Calculated properties

Within r2SCAN+rVV10, Y4P3S (space group R-3m) is found to have a cell volume (hexagonal axes, Z = 3) of 535.7 Å³.
CsRbLuGaO4 (space group I-4) was studied in r2SCANh, where its unit cell volume (Z = 2) equals 309.9 Å³.
As4O9F2 (space group I4/m, no. 87) was studied in r2SCAN+D4, where its volume of the unit cell equals 401.4 Å³ and its number of formula units Z equals 2.
Within r2SCAN, GaAlN2 (space group P3m1) is found to have a unit cell volume of 43.60 Å³ and a number of atoms in the cell of 4.
Within r2SCAN, NaYCu2P2 (space group P-3m1, no. 164) is found to have a unit cell volume of 107.5 Å³ and a number of atoms in the cell of 6.
Within r2SCAN, HoIrPb (space group P-62m) is found to have a conventional cell volume (Z = 3) of 194.6 Å³.
RbTi2O3N (space group P-1) was studied in r2SCAN+rVV10, where its conventional cell volume (14 atoms) equals 205.7 Å³.
Within MACE-MPA-0 (machine-learned potential), Nb3Co2Cu (space group P4/mmm, no. 123) is found to have a volume of the conventional unit cell of 87.43 Å³ and a number of formula units Z of 1.
Within r2SCAN, In3Te4 (space group Fd-3m, no. 227) is found to have a volume of the conventional unit cell (56 atoms) of 1932 Å³.
RbNa2SbO4 (space group I-42m) was studied in PBEsol, where its volume of the unit cell equals 272.7 Å³ and its number of atoms in the cell equals 16.
Sr3PaTi2O9 (space group P-3m1, no. 164) was studied in r2SCAN, where its conventional cell volume equals 203.7 Å³ and its number of atoms in the cell equals 15.
Within r2SCAN+D3(BJ)-ATM, Li2HfO3 (space group C2/m) is found to have a unit cell volume of 240.2 Å³ and a number of atoms in the cell of 24.
Within r2SCAN+rVV10, BaNiTeO6 (space group P312, no. 149) is found to have a volume of the conventional unit cell (9 atoms) of 127.5 Å³.
Zn2STe (space group P3m1) was studied in MACE-MPA-0 (machine-learned potential), where its volume of the unit cell equals 199.7 Å³, its number of formula units Z equals 2 and its volume per atom equals 24.96 Å³.
Mg2AuIn (space group Fm-3m, no. 225) was studied in r2SCAN-L, where its volume of the unit cell (16 atoms) equals 316.4 Å³.
Within r2SCAN, Rb2Ta3Br9 (space group C2/m, no. 12) is found to have a unit cell volume (Z = 4) of 1791 Å³.
Within LDA, NaGaGeO4 (space group I-4, no. 82) is found to have a unit cell volume of 188.7 Å³ and a number of atoms in the cell of 14.
LaSc3N2O3 (space group Cm, no. 8) was studied in r2SCAN, where its cell volume equals 254.7 Å³, its number of formula units Z equals 2 and its volume per atom equals 14.15 Å³.
Within r2SCAN, Mn2Ni2N (space group P4/mmm, no. 123) is found to have a unit-cell volume of 55.80 Å³ and a number of formula units Z of 1.
ordered TlAgSe0.5S0.5 (space group Ima2, no. 46) was studied in PBEsol, where its unit cell volume equals 1127 Å³ and its number of atoms in the cell equals 48.
Within r2SCAN, Nb5Ni (space group Cmmm, no. 65) is found to have a volume of the unit cell of 200.7 Å³ and a number of formula units Z of 2.
Within TM, ordered BaS0.25Se0.75 (space group P4/mmm, no. 123) is found to have a cell volume V (8 atoms) of 280.6 Å³ and a volume per atom of 35.07 Å³.
Within r2SCAN+rVV10, Li2ZnSnS4 (space group Pc, no. 7) is found to have a unit cell volume (Z = 2) of 337.4 Å³.
Sc5AsSe5 (space group C2/m, no. 12) was studied in r2SCAN, where its conventional cell volume (Z = 2) equals 482.5 Å³ and its volume per atom equals 21.93 Å³.
Within AM05, BiTlF6 (space group R-3, no. 148) is found to have a unit cell volume (hexagonal axes, 24 atoms) of 438.1 Å³ and a volume per atom of 18.25 Å³.
BaMg2Cu (space group R3m, no. 160) was studied in r2SCAN, where its unit cell volume (hexagonal axes, Z = 3) equals 355.2 Å³.
Within HSE06, SrO2 (space group Immm) is found to have a cell volume V of 91.90 Å³ and a number of formula units Z of 2.
Within PET-OMat-S (machine-learned potential), Na4GaI5 (space group C2/m, no. 12) is found to have a conventional cell volume of 708.9 Å³ and a number of atoms in the cell of 20.
ScCoIrIn (space group F-43m, no. 216) was studied in r2SCAN, where its cell volume V (16 atoms) equals 257.8 Å³.
1T-TaS2 (space group P-3m1) was studied in LDA, where its volume of the conventional unit cell equals 53.94 Å³, its number of atoms in the cell equals 3 and its volume per atom equals 17.98 Å³.
VAu (space group P4/mmm, no. 123) was studied in SevenNet-l3i5 (machine-learned potential), where its conventional cell volume (Z = 1) equals 31.59 Å³.
Within r2SCAN, Sc8Te9Se3 (space group Pm, no. 6) is found to have a cell volume of 511.5 Å³ and a number of formula units Z of 1.